First-principles data

PBEsol+SOC gives VHfS2Se2 (Cm) (remark: another spin order may be lower) a magnetic moment of 1.07 μB/formula unit.

r²SCAN+rVV10 gives Cs2CuAuBr6 (cesium copper gold bromide) (I4/mmm) a total moment μ_tot of 0.00 μB per formula unit.

DFT (r2SCAN) predicts that Ti4KGeO2Te2 (Amm2) has a magnetic moment per formula unit of 0.00 μB.

r²SCAN+rVV10 gives TlPbAs (thallium lead arsenide) (P-3m1) a net moment of 0.00 μB/formula unit.